Mn7Os [I4/mmm] was studied in PBEsol+DMFT, where its calculated band gap equals 0.00 eV.
Within r2SCAN+rVV10 with HSE06 band edges, Si3N4 (10-10) [P31c]/FeSi (110) [P213] is found to have a valence offset (film less substrate) of -1.40 eV and a conduction offset (film less substrate) of 3.29 eV.
Within hybrid DFT (HSE06), VCrGa [P3m1] is found to have a calculated band gap of 0.00 eV.
Measurements on Mn2SiO4 (Pnma) find an ordered moment of 2.56 μB (tephroite, single crystal, for Mn, 20 K, M1 site, antiferromagnetic component, in applied magnetic field, polarized neutron diffraction). Mn2SiO4 [Pnma] was studied in PBE+U, where its spin moment of Mn equals 4.25 μB.
Within DFT (r2SCAN), CaMgO2 [Pmmn] is found to have a bulk over shear modulus of 1.46, a longitudinal sound speed of 8.66 km/s, a transverse sound speed of 5.18 km/s, a mean sound speed of 5.73 km/s, a Debye temperature of 754 K and a minimum lattice thermal conductivity of 2.1 W/(m K).
When unstrained PdNiF6 (LiSbF6 type, R-3) is measured, the saturation moment per atom is 0.177 μB (4.2 K, magnetization vs 1/H). Within WC, PdNiF6 [R-3] (+2.25% shear strain between [0001] and [11-20]) is found to have a net moment of 0.25 μB/atom.
Sr3SnTe4 [P4/mmm] was studied in r2SCAN+rVV10, where its energy of formation equals -1.58 eV/atom.
Within PBEsol+D3(BJ), CdO [P3221] (on the lattice of HgO) is found to have a density of states within about 0.4 eV of the Fermi level of 0.137 states/eV per atom.
MnCrSnCl6 [Cc] was studied in r2SCAN+U+rVV10, where its energy above hull equals 29 meV/atom, its density equals 3.25 g/cm³ and its formation energy with spin-orbit coupling equals -1.341 eV/atom.
Y2PdPt3Ga4 [P-4m2] was studied in DFT (r2SCAN), where its energy of formation equals -1.01 eV/atom.
Within HSEsol, the FeCo3Pd2(11-20) surface [P3m1] (3.9 Å film) (remark: doubtful) is found to have a spin polarisation near the Fermi level of -19.58 %.
Molybdenum at the arsenic position in SbO(AsO4) [P212121] (in the growth that favours it most) was studied in r2SCAN with HSE06 band edges (remark: further charges may be stable), where its formation energy with Fermi level in mid gap equals -0.25 eV.